DFT (r2SCAN) gives orthorhombic Co2PtTi6 (space group Immm) a net magnetic moment of 0.00 μB per formula unit.
r2SCAN+rVV10 gives monoclinic P5Y6 (space group C2/m) a magnetic moment of 0.00 μB per formula unit.
DFT (r2SCAN) predicts that trechmannite (AgAsS2) has a total magnetic moment of 0.00 μB per formula unit.
r2SCAN+rVV10 predicts that tetragonal ClFPd (space group I4_1) has a total magnetic moment per formula unit of 0.00 μB.
DFT-PBEsol gives LaVO3 (space group Pm-3m) (remark: not the ground state; doubtful) a total magnetic moment of 0.58 μB per formula unit.
HISS predicts that tetragonal AlCo2Zr (space group I4/mmm) (remark: another spin order may be lower) has a magnetic moment per formula unit of 3.10 μB.
DFT (r2SCAN) predicts that triclinic K4Se9Ta2 (space group P1) has a magnetic moment of 0.00 μB per formula unit.
r2SCAN+U+rVV10 gives alpha-CuO6V2 (space group P-1) a net magnetic moment of 0.00 μB per formula unit.
r2SCAN+U predicts that rhombohedral Co3Fe2GeO8 (space group R3m) has a total magnetic moment of 9.00 μB/formula unit.
r2SCAN+rVV10 gives trigonal BiNb18Sb10Te31 (space group P3m1) a total magnetic moment of 0.00 μB/formula unit.
DFT (r2SCAN) gives C15 CaIr2 a net moment m per formula unit of 0.4 μ_B.
AM05 predicts that Cu4GaTaO8 (space group I-4m2) (remark: another spin order may be lower) has a net moment per formula unit of 3.60 μB.
hybrid DFT (HSE06) predicts that monoclinic LaN2P (space group C2/c) has a net moment m per formula unit of 0.00 μ_B.
DFT (r2SCAN) predicts that tetragonal La3MoN5 (space group I4/mcm) has a total magnetic moment of 0.00 μB/formula unit.
r2SCAN+rVV10 predicts that monoclinic Ba2N2Te (space group C2/m) has a total magnetic moment per formula unit of 0.00 μB.
r2SCAN+rVV10 gives MnGa2Se4 (space group I-4) a magnetic moment per formula unit of 0.00 μB.